1. tetragonal Rb6Cr5S8 (I4mm, tetragonal): r2SCAN meta-GGA (remark: the magnetic order is undecided) site magnetic moment (max.) 3.13 μB, magnetization 0.09 T
2. orthorhombic Gd3LuS6 (Pmma, orthorhombic): r2SCAN+rVV10 site magnetic moment (max.) 6.97 μB, magnetization 0.36 T, energy advantage of parallel spin alignment over the best alternative arrangement -2 meV per magnetic atom
3. orthorhombic KAgMn3Se4 (Cmm2, orthorhombic): r2SCAN+rVV10 site magnetic moment (max.) 4.04 μB, magnetization 0.00 T, energy advantage of parallel spin alignment over the best alternative arrangement -354 meV per magnetic atom
4. hexagonal Ba3MnN3 (P6_3/m, hexagonal): r2SCAN meta-GGA site magnetic moment (max.) 0.96 μB, magnetization 0.00 T, absolute DOS spin polarization at EF 0.0 %, energy advantage of parallel spin alignment over the best alternative arrangement -9 meV per magnetic atom
5. CaEuP2 (P-62m): r2SCAN+rVV10 (remark: the magnetic order is undecided) site magnetic moment (max.) 6.71 μB, magnetization 0.82 T, absolute DOS spin polarization at EF 77 %, energy advantage of parallel spin alignment over the best alternative arrangement 1 meV per magnetic atom
6. orthorhombic RbTiCl3 (Cmcm, orthorhombic): r2SCAN+rVV10 site magnetic moment (max.) 1.34 μB, magnetization 0.00 T, energy advantage of parallel spin alignment over the best alternative arrangement -189 meV per magnetic atom
7. monoclinic GdMg4Pd3Ag2 (P2/m, monoclinic): r2SCAN meta-GGA site magnetic moment (max.) 7.07 μB, magnetization 0.00 T, absolute DOS spin polarization at EF 0.0 %
8. tetragonal SrEuF4 (P4/mmm, tetragonal): r2SCAN meta-GGA (remark: the magnetic order is undecided) site magnetic moment (max.) 6.79 μB, magnetization 0.84 T, energy advantage of parallel spin alignment over the best alternative arrangement 0.0 meV per magnetic atom
9. trigonal Eu2MgPBr3 (P-3m1, trigonal): r2SCAN+rVV10 (remark: the magnetic order is undecided) site magnetic moment (max.) 6.88 μB, magnetization 0.00 T, energy advantage of parallel spin alignment over the best alternative arrangement 0.0 meV per magnetic atom
10. orthorhombic CrSbO3 (Pnma, orthorhombic): r2SCAN+U site magnetic moment (max.) 2.44 μB, magnetization 0.00 T, energy advantage of parallel spin alignment over the best alternative arrangement -4 meV per magnetic atom
11. hexagonal LiRh2Sb (P6_3/mmc, hexagonal): r2SCAN meta-GGA (remark: the magnetic order is undecided) site magnetic moment (max.) 0.33 μB, magnetization 0.13 T, absolute DOS spin polarization at EF 36 %, energy advantage of parallel spin alignment over the best alternative arrangement 4 meV per magnetic atom
12. tetragonal Ba2CeMoO6 (P4/mnc, tetragonal): r2SCAN+U site magnetic moment (max.) 1.05 μB, magnetization 0.00 T, energy advantage of parallel spin alignment over the best alternative arrangement -27 meV per magnetic atom